r²SCAN predicts that MnSe [Amm2] has a hole mass (along a) of 0.33 m_e and a hole mass (along c) of 8.2 m_e.

RPBE predicts that the (0001) facet of Zr2CO [P6_3/mmc, no. 194] has an adsorption energy of H by RPBE of -0.99 eV.